Simulation summary

| Crystal | Space group | System | Theory | Computed band gap [eV] |
|---|---|---|---|---|
| La4In5O13 | #55 | - | v2-sregTM | 0.00 |
| Sr2TaMoO6 | #87 | - | hybrid DFT (HSE06) | 2.01 |
| Hf2GaN | #194 | uniaxial [1-100] strain of +1.5% | hybrid DFT (HSE06) | 0.00 |
| RbTl2MnCl5 | #140 | - | hybrid DFT (HSE06) | 4.02 |
| ordered In0.5Ga0.5As0.25Sb0.75 | #115 | lattice fixed to that of In2Al2AsSb3 | DFT (r2SCAN) | 0.00 |
| ordered In0.25Ga0.75P0.5Sb0.5 | #115 | -3% (001) biaxial strain | hybrid DFT (HSE06) | 0.79 |
| ordered SnSe0.5S0.5 | #26 | - | hybrid DFT (HSE06) | 0.89 |
| YPt2GaGe | P4/nmm | (100) surface, 4.1 Å film | hybrid DFT (HSE06) | 0.00 |